Simulation summary

YBiSe3 (space group P21/m), Zr on Y's site
functional: HSE06
ε(+1/0) − Ev: 1.78 eV
Ec − ε(+1/0): 0.14 eV

strontium dioxide(100) (space group P2/c, #13)
functional: r2SCAN+U+rVV10
surface formation energy: 0.58 J/m^2

LaY2Mg (space group P4/mmm, #123)
functional: r2SCAN
ΔEf: -0.04 eV/atom

r-BS (space group R-3m), holes
functional: HSE06 + SOC
highest power factor normalised by the relaxation time at room temperature: 5.8 ×10¹⁰ W/(m K² s)
highest power factor normalised by the relaxation time at 600 K: 15 ×10¹⁰ W/(m K² s)
highest power factor normalised by the relaxation time at 900 K: 26 ×10¹⁰ W/(m K² s)